When In3AlAs4 in P-43m is calculated with r²SCAN+rVV10, the total magnetic moment is 0.00 μB per formula unit.
When AgBa in Cmcm, orthorhombic is calculated with DFT (PBEsol), the net magnetic moment is 0.00 μB/formula unit.
We ran r2SCAN meta-GGA on Ac4Be3O9 in Amm2 and found that its total spin moment is 0.00 μB per formula unit.
We ran r²SCAN+rVV10 on Ta$_{4}$SiTe$_{4}$ in Pbam, orthorhombic and found that its total magnetic moment is 0.00 μB per formula unit.
We ran r²SCAN+rVV10 on UCuCsSe$_{3}$ in Cmcm, orthorhombic (remark: the magnetic order is undecided) and found that its total spin moment is 2.00 μB/formula unit.
We ran HSE06 hybrid DFT on Fe$_{2}$Te in Cmcm, orthorhombic and found that its net moment per formula unit is 5.56 μB.
We ran r2SCAN meta-GGA on SrLiHS in P4/nmm, tetragonal and found that its net magnetic moment is 0.00 μB/formula unit.
We ran r2SCAN meta-GGA on Cd$_{3}$Ba$_{2}$P in R32, rhombohedral and found that its net moment is 0.00 μB/formula unit.
We ran r²SCAN+U on CuCdAsO$_{5}$H in Pnma, orthorhombic and found that its total magnetic moment per formula unit is 0.00 μB.
We ran r²SCAN+U on NaSrPuCl6 in P-31c and found that its net magnetic moment is 5.00 μB per formula unit.
We ran r²SCAN+rVV10 on CrZrSe4 in P3m1 (remark: the magnetic order is undecided) and found that its net magnetic moment is 0.00 μB/formula unit.
When Hf$_{2}$CaN$_{2}$Se$_{2}$ in R$\bar{3}$m, rhombohedral is calculated with DFT (PBE), the magnetic moment is 0.00 μB per formula unit.